Calculated properties

## Al4Te3O3 (Cm)
MACE-MPA-0 (machine-learned potential) results
unit-cell volume: 441.9 Å³
number of formula units Z: 2

## MgCo3O6 (C2)
r2SCAN+U results
cell volume: 195.8 Å³
number of atoms in the cell: 20
volume per atom: 9.790 Å³

## Co2Pd5Pt (I4/mmm)
r2SCAN+rVV10 results
unit-cell volume: 225.7 Å³
number of formula units Z: 2
volume per atom: 14.11 Å³

## MgRuPdIn (F-43m)
optB88-vdW results
unit-cell volume: 265.2 Å³
number of atoms in the cell: 16

## PbSi6C (P3m1)
r2SCAN+SOC results
conventional cell volume (8 atoms): 154.8 Å³

## Sr2CuS2O (Immm)
DFT (PBEsol) results
unit cell volume (Z = 2): 237.1 Å³
volume per atom: 19.76 Å³

## LaAuOS (P4/nmm)
r2SCAN meta-GGA results
unit cell volume: 149.0 Å³
number of formula units Z: 2

## In4P (P-3m1)
TM results
cell volume V: 120.8 Å³
number of atoms in the cell: 5
volume per atom: 24.16 Å³